WC predicts that wurtzite indium phosphide [P63mc, hexagonal] has a volume of the unit cell of 101.3 Å³ and a number of formula units Z of 2.
r2SCAN+rVV10 gives Li3PdGa2Al3 [P-62m, hexagonal] a cell volume V (Z = 1) of 137.1 Å³.
revTPSS predicts that Cu3Au-type ScPt3 has a cell volume V (4 atoms) of 61.84 Å³ and a volume per atom of 15.46 Å³.
RPBE gives BeI2 (beryllium iodide) [I41/acd, tetragonal] (remark: it relaxed far from the starting structure) a unit-cell volume (Z = 32) of 4258 Å³ and a volume per atom of 44.35 Å³.